Ti2Nb (P-3m1, no. 164) by r2SCAN => cell volume 52.74 Å³, number of formula units Z 1
Zr2NiSi2 (Immm, no. 71) by PET-OMat-S (machine-learned potential) => cell volume 161.3 Å³, number of formula units Z 2
Ni5InAs (P4/mmm, no. 123) by r2SCAN => cell volume 89.53 Å³, number of formula units Z 1, volume per atom 12.79 Å³
Ti6ZnAl (Pm-3) by PET-OMAD-S (machine-learned potential) => cell volume (Z = 1) 125.9 Å³
WO3 (Pbcn) by PBEsol => cell volume (32 atoms) 437.8 Å³
Y2CuGa2Ge (P-6m2, no. 187) by r2SCAN => cell volume (Z = 1) 121.0 Å³
Pd2AuBi4 (R-3m) by r2SCAN+rVV10 => cell volume (hexagonal axes) 517.6 Å³, number of atoms in the cell 21
RhCu2Au (I4/mmm, no. 139) by r2SCAN => cell volume (Z = 2) 108.7 Å³, volume per atom 13.59 Å³
Y4Lu4C3N (C2/m, no. 12) by HSE06 => cell volume (24 atoms) 512.5 Å³
BaHfAs2O8 (P-3) by PBEsol => cell volume (12 atoms) 185.5 Å³, volume per atom 15.46 Å³
GaAlNSb (R3m, no. 160) by HSE06 => cell volume (hexagonal axes, Z = 6) 437.7 Å³
CsK2HSe2O8 (Cm) by PBEsol => cell volume (Z = 2) 481.2 Å³